First-principles data

[HSE06] Cu2CdSnTe3S (Cm), (010) surface, ending in Cu over 2 Te, from the bulk band edges: surface ionization energy = 5.68 eV
[r2SCAN] VW2 (I4/mmm): permittivity at 633 nm (ε1) = -1.1, permittivity at 633 nm (ε2) = 25
[r2SCAN] LaZnSn (P6_3/mmc): plasma frequency = 1.52 eV, rms Fermi velocity = 3.98 ×10⁵ m/s, resistivity times mean free path = 88.2 ×10⁻¹⁶ Ω m², lowest plasma frequency = 1.16 eV, highest plasma frequency = 1.68 eV, resistivity times mean free path along best axis = 75.0 ×10⁻¹⁶ Ω m²
[r2SCAN+rVV10] a-Si0.789N0.211:H (29 at.% H, 2.368 g/cc) (remark: a learned potential made the glass): harmonic heat capacity (500 K) = 1.04 J/(g K), harmonic heat capacity (600 K) = 1.11 J/(g K)
[HSE06] BaMnO(BO3) (Pnma): electronic permittivity = 3.70, refractive index = 1.92, birefringence = 0.171, reflectance below the gap = 0.100, electronic polarisability = 10.1 Å³ per formula unit
[r2SCAN] ScZrZn17 (R3m): resistivity times mean free path along worst axis = 22.3 ×10⁻¹⁶ Ω m²
[r2SCAN] Zr2MoRu5B2 (P4/mbm): plasma frequency = 2.54 eV, rms Fermi velocity = 3.48 ×10⁵ m/s, resistivity times mean free path = 29.8 ×10⁻¹⁶ Ω m², lowest plasma frequency = 2.22 eV, highest plasma frequency = 3.08 eV, resistivity times mean free path along best axis = 20.2 ×10⁻¹⁶ Ω m²
[r2SCAN] Y3NS3 (Pnma) (remark: without LO-TO splitting): highest zone-center phonon = 617 cm⁻¹